| formula | symmetry | system | theory | result |
|---|---|---|---|---|
| SrLaAl3O7 | Cmm2 | at 600 K | r²SCAN | median free path (heat carriers) 13 nm; median speed (heat carriers) 3.0 km/s; median lifetime (heat carriers) 3.4 ps |
| Cl6 K1 Pu1 V1 | P-31c | - | r2SCAN+U+rVV10 | formation energy -2.09 eV/atom |
| Ba1 Ge3 O10 Sc2 | P21/m | - | r²SCAN | field gradient Vzz (Ba) 17.3 ×10²¹ V/m²; field gradient's asymmetry (Ba) 0.03; quadrupole coupling size (Ba) 98.7 MHz; highest NQR line (Ba) 49.3 MHz; field gradient Vzz (Sc) -3.30 ×10²¹ V/m²; field gradient's asymmetry (Sc) 0.96 |
| Fe1 Ni15 Zn4 | P4/mmm | - | r²SCAN | plasma frequency 4.56 eV; rms Fermi velocity 3.73 ×10⁵ m/s; resistivity times mean free path 11.0 ×10⁻¹⁶ Ω m²; lowest plasma frequency 3.94 eV; highest plasma frequency 4.84 eV; resistivity times mean free path along best axis 9.60 ×10⁻¹⁶ Ω m² |
| Fe6 Ga1 (21-37) | R-3m | - | r²SCAN | surface energy 2.40 J/m2 |
| Sr2MgCrN4 | Pmmn | - | r²SCAN | energy above hull 49 meV/atom; cohesive energy 4.46 eV/atom; density 4.25 g/cm³ |
| O2 Se1 Y2 | I4/mmm | - | r²SCAN | energy above hull 45 meV/atom; cohesive energy 6.67 eV/atom; density 5.44 g/cm³ |
| orthorhombic SiP2 | Pbam | at T = 300 K | r2SCAN+rVV10 | median speed (heat carriers along the best direction) 3.2 km/s; median lifetime (heat carriers along the best direction) 29 ps |